Computed values

1. Cs2La2PaS6 [C2/m]: r2SCAN+rVV10 number of electrons in occupied 5f states per Pa atom 1.8, centre of gravity of the occupied Pa 5f states with respect to the top of the valence band -1.28 eV, number of electrons in occupied 3p states per S atom 4.7, centre of gravity of the occupied S 3p states with respect to the top of the valence band -3.32 eV
2. KU3O9 [Cmmm]: r2SCAN+U number of electrons in occupied 3p states per K atom 6.0, centre of gravity of the occupied K 3p states with respect to the top of the valence band -13.06 eV, number of electrons in occupied 6d states per U atom 1.6, centre of gravity of the occupied U 6d states with respect to the top of the valence band -3.94 eV, number of electrons in occupied 5f states per U atom 2.4, centre of gravity of the occupied U 5f states with respect to the top of the valence band -2.45 eV
3. monoclinic InNi2Ca2 [C2/c, no. 15]: r²SCAN number of electrons in occupied 3d states per Ni atom 9.0, Ni 3d-band center vs. E_F (occupied states) -1.53 eV, number of electrons in occupied 5s states per In atom 1.5, In 5s-band center vs. E_F (occupied states) -5.82 eV, number of electrons in occupied 5p states per In atom 3.0, In 5p-band center vs. E_F (occupied states) -2.24 eV
4. orthorhombic Au2Cu8Pt [Immm, no. 71]: r²SCAN number of electrons in occupied 5d states per Pt atom 9.3, Pt 5d-band center vs. E_F (occupied states) -3.40 eV, number of electrons in occupied 3d states per Cu atom 9.8, Cu 3d-band center vs. E_F (occupied states) -2.73 eV, number of electrons in occupied 5d states per Au atom 9.8, Au 5d-band center vs. E_F (occupied states) -4.71 eV
5. La3Ni2Si3 [Cmcm]: r²SCAN number of electrons in occupied 5d states per La atom 2.2, La 5d-band center vs. E_F (occupied states) -2.29 eV, number of electrons in occupied 4f states per La atom 0.2, La 4f-band center vs. E_F (occupied states) -1.45 eV, number of electrons in occupied 3d states per Ni atom 8.9, Ni 3d-band center vs. E_F (occupied states) -1.82 eV
6. triclinic AlZn5Au5 [P-1, no. 2]: r²SCAN number of electrons in occupied 5d states per Au atom 9.7, Au 5d-band center vs. E_F (occupied states) -5.18 eV, number of electrons in occupied 3d states per Zn atom 10, Zn 3d-band center vs. E_F (occupied states) -7.83 eV, number of electrons in occupied 3p states per Al atom 3.0, Al 3p-band center vs. E_F (occupied states) -4.21 eV
7. triclinic C10H10ClFN2OS [P-1, no. 2]: r2SCAN+rVV10 number of electrons in occupied 2p states per C atom 2.7, centre of gravity of the occupied C 2p states with respect to the top of the valence band -5.47 eV, number of electrons in occupied 1s states per H atom 0.6, centre of gravity of the occupied H 1s states with respect to the top of the valence band -6.37 eV, number of electrons in occupied 2p states per O atom 4.6, centre of gravity of the occupied O 2p states with respect to the top of the valence band -4.06 eV
8. monoclinic TiInRb2Br6 [P21/c, no. 14]: r2SCAN+U+rVV10 number of electrons in occupied 4p states per Rb atom 6.0, centre of gravity of the occupied Rb 4p states with respect to the top of the valence band -10.28 eV, number of electrons in occupied 5s states per In atom 1.9, centre of gravity of the occupied In 5s states with respect to the top of the valence band -2.38 eV, number of electrons in occupied 5p states per In atom 0.9, number of electrons in occupied 3d states per Ti atom 2.4
9. orthorhombic MgCaBaTe3 [Cmcm, no. 63]: r2SCAN+rVV10 number of electrons in occupied 5p states per Ba atom 6.0, centre of gravity of the occupied Ba 5p states with respect to the top of the valence band -13.10 eV, number of electrons in occupied 5s states per Te atom 1.9, centre of gravity of the occupied Te 5s states with respect to the top of the valence band -10.02 eV, number of electrons in occupied 5p states per Te atom 5.3, centre of gravity of the occupied Te 5p states with respect to the top of the valence band -1.58 eV
10. orthorhombic Sn7Co2Y3 [Cmmm, no. 65]: r²SCAN number of electrons in occupied 4d states per Y atom 2.2, Y 4d-band center vs. E_F (occupied states) -2.40 eV, number of electrons in occupied 3d states per Co atom 8.1, Co 3d-band center vs. E_F (occupied states) -1.60 eV, number of electrons in occupied 5s states per Sn atom 1.4, Sn 5s-band center vs. E_F (occupied states) -7.67 eV
11. cubic Sr6Si2ON [Fm-3m, no. 225]: r2SCAN+rVV10 number of electrons in occupied 3p states per Si atom 4.1, Si 3p-band center vs. E_F (occupied states) -0.56 eV, number of electrons in occupied 2p states per O atom 5.4, O 2p-band center vs. E_F (occupied states) -3.38 eV, number of electrons in occupied 2p states per N atom 4.9, N 2p-band center vs. E_F (occupied states) -1.06 eV
12. La2YbNiPt2Pb3 [Amm2]: r²SCAN number of electrons in occupied 4f states per Yb atom 13.7, Yb 4f-band center vs. E_F (occupied states) -0.37 eV, number of electrons in occupied 3d states per Ni atom 8.9, Ni 3d-band center vs. E_F (occupied states) -1.65 eV, number of electrons in occupied 5d states per Pt atom 9.0, Pt 5d-band center vs. E_F (occupied states) -3.22 eV